| Formula | Symmetry | System | Theory | Lowest optical phonon at the zone centre (negative if imaginary) [cm⁻¹] |
|---|---|---|---|---|
| NiPdAg2O4 | P2/m | +2% biaxial strain in the (001) plane | PET-MAD-S 1.6 (machine-learned potential) | -92.08 |